Rh₆Hf₂B in Fm-3m by r2SCAN → mean atomic volume 14.2 Å³/atom
Sn₅PbTe₆ in C2/m by PBEsol → mean atomic volume 31.3 Å³/atom